Simulation summary

Compound	Space group	Case	Functional	Electronic specific heat coefficient [mJ/(mol K²)]
intermetallic Ti$_{3}$In$_{2}$	-	(10-11) slab, about 8 Å thick ({411} on the underlying cubic axes), with Cd for the outermost In	PBEsol+DMFT	34.855
CoIr5	P4/mmm	-	PBEsol+DMFT	27.546
MgRu2ZnGa2	P-3m1	-	PBEsol+DMFT	6.894
hafnium niobium platinum sulfide (HfNbPtS$_{6}$)	P3m1	on the lattice of HfTiPtS6	PBEsol+DMFT	7.668
intermetallic Nd$_{3}$FeSn	Pm-3m	on the lattice of Sc3FeSn	PBEsol+DMFT	8.480
Ti3Co5Al2	P4/mmm	-	PBEsol+DMFT	40.14
RhSn2	Fm-3m	on the lattice of PtSn2	PBEsol+DMFT	2.991
intermetallic Be$_{5}$Ti	P6/mmm	-	PBEsol+DMFT	6.288
tantalum vanadium carbide (Ta$_{3}$VC$_{4}$)	Pm-3m	+0.8% uniaxial strain along [001]	PBEsol+DMFT	9.784
Si$_{3}$NbHf$_{2}$N$_{6}$	P3m1	-	PBEsol+DMFT	7.97
intermetallic Y$_{3}$Ni$_{2}$Cu	P4/mmm	-	PBEsol+DMFT	10.788
intermetallic Ni$_{2}$Al$_{3}$	P6$_{3}$/mmc	at 6 GPa	PBEsol+DMFT	5.155
lithium scandium ruthenium oxide (LiScRu$_{2}$O$_{6}$)	Pmc2$_{1}$	-	PBEsol+DMFT	31.68
lithium nickel arsenide (LiNi$_{2}$As$_{2}$)	I4/mmm	-	PBEsol+DMFT	7.950
CuAl2-type iron digermanide (FeGe2)	-	+0.8% biaxial strain in the (110) plane	PBEsol+DMFT	33.63
β-TiBr3	P63/mcm	at 1 GPa	PBEsol+DMFT	14.496